First-principles data

## monoclinic Ge₂Sn₃SiN₈ (#5)
PBEsol results
cell volume V: 355.3 Å³
number of formula units Z: 2

## Sc2InAlN4 (C2/m)
PET-OMat-S+D3(BJ) (machine-learned potential) results
cell volume V: 173.9 Å³
number of atoms in the cell: 16

## trigonal Mg₃Hg₃SeS₅ (#157)
PBEsol results
cell volume V (12 atoms): 294.6 Å³

## tetragonal RbN₄Cl (#115)
r2SCAN+rVV10 results
cell volume V: 165.4 Å³
number of formula units Z: 1

## monoclinic GaIn₂AlN₄ (#8)
GFN1-xTB (tight binding) results
cell volume V (16 atoms): 236.7 Å³

## tetragonal SnSi₃Ge₄ (#121)
GFN1-xTB (tight binding) results
cell volume V: 768.7 Å³
number of atoms in the cell: 32
volume per atom: 24.02 Å³

## monoclinic EuTeO₄ (#3)
r2SCAN results
cell volume V (Z = 4): 359.3 Å³

## tetragonal BaCs₂Br₄ (#122)
PBE results
cell volume V: 1155 Å³
number of formula units Z: 4
volume per atom: 41.24 Å³

## rocksalt AgCl
GFN1-xTB (tight binding) results
cell volume V: 173.7 Å³
number of atoms in the cell: 8

## MgAl2 (Fd-3m)
MACE-MPA-0 (machine-learned potential) results
cell volume V: 450.1 Å³
number of atoms in the cell: 24
volume per atom: 18.75 Å³

## orthorhombic ReGaBi₂O₈ (#38)
r2SCAN results
cell volume V: 386.4 Å³
number of formula units Z: 2
volume per atom: 16.10 Å³

## rhombohedral BiY₂I (#166)
r2SCAN results
cell volume V (hexagonal axes): 384.4 Å³
number of formula units Z: 3
volume per atom: 32.03 Å³